compound, method, W_sep [J/m2], minimum atom–atom distance between film and substrate [Å], interfacial dipole energy [eV]
"F-43m InAs(110) on I-42d CuInSe2(101), fit 2", r2SCAN+rVV10, 0.638, 2.42, -0.414
cubic CdSe(110)/InGaSb2(100) [zincblende (110)] interface, r2SCAN+rVV10, 1.03, 2.67, 0.343